First-principles data

r2SCAN gives K1 Ni1 S3 U1 (space group Cmcm) a states at the Fermi level per eV per atom of its element (Ni 3d) of 0.42, a states at the Fermi level per eV per atom of its element (U 6d) of 0.076, a states at the Fermi level per eV per atom of its element (U 5f) of 0.87 and a states at the Fermi level per eV per atom of its element (S 3p) of 0.059. r2SCAN predicts that Bi1 Mg2 O6 Y1 (space group R3) (remark: signs depend on the cell's orientation) has a piezoelectric strain coefficient (d11) of -2.3 pC/N, a piezoelectric strain coefficient (d14) of 0.3 pC/N, a piezoelectric strain coefficient (d15) of -0.7 pC/N, a piezoelectric strain coefficient (d22) of 0.9 pC/N, a piezoelectric strain coefficient (d31) of -0.4 pC/N and a piezoelectric strain coefficient (d33) of -6.2 pC/N. r2SCAN gives Cs3 O6 Rb2 Re1 (space group C2/m) a mean Bader basin volume (Cs) of 32.4 Å³, a mean Bader basin volume (Rb) of 24.5 Å³, a mean Bader basin volume (Re) of 8.9 Å³ and a mean Bader basin volume (O) of 15.2 Å³. Eliashberg theory (on r²SCAN's linear response, with PBEsol's spin-orbit correction) predicts that Ra3BiO (space group Pm-3m) has a Sommerfeld coefficient γ in r2SCAN, with any correction for spin-orbit coupling of 9.03 mJ/(mol K²), a superconducting temperature by anisotropic Eliashberg theory in r2SCAN, with any correction for spin-orbit coupling of 0.2 K, an electron-phonon coupling λ of 0.42, a superconducting temperature by isotropic Eliashberg theory of 0.2 K, a London penetration depth without defects in r2SCAN, with any correction for spin-orbit coupling of 67 nm and a coherence length without defects in r2SCAN, with any correction for spin-orbit coupling of 2804 nm. r2SCAN gives Mo5 S6 (space group P-31c) a density of states within about 0.4 eV of the Fermi level of 0.628 states/eV per atom. r2SCAN predicts that Ca3 Co1 Ga3 (space group C2/m) has a field gradient Vzz (Co) of -3.14 ×10²¹ V/m², a field gradient's asymmetry (Co) of 0.79, a quadrupole coupling size (Co) of 31.9 MHz and a highest NQR line (Co) of 6.39 MHz. r2SCAN gives H1 I1 Mn1 O1 (space group Pmc2_1) a hole mass (harmonic mean over directions) of 0.551 m_e and a largest spin moment on one atom of 4.524 μB. r2SCAN gives Hf1 O4 Zr1 (space group Cmmm) (P = 3 GPa) a lattice constant a of 6.807 Å, a lattice constant b of 6.822 Å, a lattice constant c of 3.224 Å, a density of 7.403 g/cm³, a mean distance to the nearest neighbour of 2.075 Å and a shortest distance from Hf to its first shell of neighbours of 2.065 Å. r2SCAN gives B2 Co1 W2 (space group Immm) a field gradient Vzz (W) of 4.01 ×10²¹ V/m², a field gradient's asymmetry (W) of 0.66, a field gradient Vzz (Co) of 4.12 ×10²¹ V/m², a field gradient's asymmetry (Co) of 0.48, a quadrupole coupling size (Co) of 41.8 MHz and a highest NQR line (Co) of 8.75 MHz. LMBJ gives Ag1 Cl4 Li3 (space group I-42m) a calculated smallest direct gap of 5.581 eV. r2SCAN gives the 119Sn nuclear gamma resonance (NGR) spectrum of Ni9 Sb2 Sn1 (space group P4/mmm) an isomer shift against CaSnO3 or SnO2 (Sn) of 1.38 mm/s, a quadrupole splitting (Sn) of 0.03 mm/s, a field gradient Vzz (Sn) of -0.31 ×10²¹ V/m² and a field gradient's asymmetry (Sn) of 0.00. r2SCAN predicts that Ca3GaAs3 (space group Pnma) has a band centre from the valence band top (filled shells, As 4p) of -1.98 eV.